{"compound": "Sc4NiRh", "space_group": "C2/c, no. 15", "method": "r2SCAN", "DOS at EF [per eV per atom]": 0.94}
{"compound": "Y3Mg3Pd2Au", "space_group": "P-62m", "method": "r2SCAN", "DOS at EF [per eV per atom]": 0.81}
{"compound": "La2ScPd3Al4", "space_group": "P-4m2", "method": "r2SCAN", "DOS at EF [per eV per atom]": 0.78}
{"compound": "Sr5Ga2Sn", "space_group": "I4/mcm, no. 140", "method": "r2SCAN", "DOS at EF [per eV per atom]": 0.53}
{"compound": "Ba8Bi5As", "space_group": "I-4, no. 82", "method": "r2SCAN+rVV10", "DOS at EF [per eV per atom]": 1.00}
{"compound": "CaZr4Ru5", "space_group": "P4/mmm", "method": "r2SCAN", "DOS at EF [per eV per atom]": 0.33}
{"compound": "CuTaTe3", "space_group": "Pnma, no. 62", "method": "r2SCAN+rVV10", "DOS at EF [per eV per atom]": 0.13}
{"compound": "Ca2NiIr3Sb4", "space_group": "P-4m2, no. 115", "method": "r2SCAN", "DOS at EF [per eV per atom]": 0.51}
{"compound": "cubic perovskite barium ruthenate", "method": "r2SCAN", "DOS at EF [per eV per atom]": 0.24}
{"compound": "Ca3Ni2Zn2P4", "space_group": "P-3m1, no. 164", "method": "r2SCAN", "DOS at EF [per eV per atom]": 0.35}
{"compound": "Ca8PdSn2", "space_group": "C2/m, no. 12", "method": "r2SCAN", "DOS at EF [per eV per atom]": 0.34}
{"compound": "Sr2PdAgAl4", "space_group": "Amm2, no. 38", "method": "r2SCAN", "DOS at EF [per eV per atom]": 0.42}
{"compound": "Eu2PdAuIn4", "space_group": "Amm2", "method": "r2SCAN", "DOS at EF [per eV per atom]": 0.62}
{"compound": "MgIr4B3", "space_group": "Pmmm, no. 47", "method": "r2SCAN", "DOS at EF [per eV per atom]": 0.26}
{"compound": "Pd5AgGe", "space_group": "P4/mmm, no. 123", "method": "r2SCAN", "DOS at EF [per eV per atom]": 0.36}
{"compound": "Mo3B", "space_group": "Cmcm, no. 63", "method": "r2SCAN", "DOS at EF [per eV per atom]": 0.63}
{"compound": "HfNbSn", "space_group": "P4/nmm, no. 129", "method": "r2SCAN", "DOS at EF [per eV per atom]": 0.43}
{"compound": "Y2CoGa", "space_group": "Amm2, no. 38", "method": "r2SCAN", "DOS at EF [per eV per atom]": 0.95}
{"compound": "La3ZrAl8", "space_group": "R3m, no. 160", "method": "r2SCAN", "DOS at EF [per eV per atom]": 0.51}
{"compound": "RuIr6Zn", "space_group": "P4/mmm, no. 123", "method": "r2SCAN", "DOS at EF [per eV per atom]": 0.73}
{"compound": "Sr2PtAu", "space_group": "P4/mmm", "method": "r2SCAN", "DOS at EF [per eV per atom]": 0.46}
{"compound": "Y5Ni2Pt", "space_group": "I4/mcm, no. 140", "method": "r2SCAN", "DOS at EF [per eV per atom]": 1.00}
{"compound": "Ca3AgAu6Ge4", "space_group": "Imm2", "method": "r2SCAN", "DOS at EF [per eV per atom]": 0.31}
{"compound": "LaCu10In", "space_group": "Pmmm, no. 47", "method": "r2SCAN", "DOS at EF [per eV per atom]": 0.39}
{"compound": "Ba6NiIn2", "space_group": "P21/c", "method": "r2SCAN", "DOS at EF [per eV per atom]": 0.61}
{"compound": "beta′-Ni2TiAl", "method": "r2SCAN", "DOS at EF [per eV per atom]": 0.83}
{"compound": "ZrPd6Au", "space_group": "P4/mmm", "method": "r2SCAN", "DOS at EF [per eV per atom]": 0.52}
{"compound": "Cs5BaBr6", "space_group": "C2/m, no. 12", "method": "r2SCAN+rVV10", "DOS at EF [per eV per atom]": 0.36}
{"compound": "MgCuIn2", "space_group": "P4mm, no. 99", "method": "r2SCAN", "DOS at EF [per eV per atom]": 0.41}
{"compound": "Sr6Sn2NSe", "space_group": "Fm-3m", "method": "r2SCAN+rVV10", "DOS at EF [per eV per atom]": 0.62}
{"compound": "Y10RuIn3", "space_group": "P63/mmc", "method": "r2SCAN", "DOS at EF [per eV per atom]": 0.77}
{"compound": "Y6Fe2Ga", "space_group": "Immm", "method": "r2SCAN", "DOS at EF [per eV per atom]": 0.70}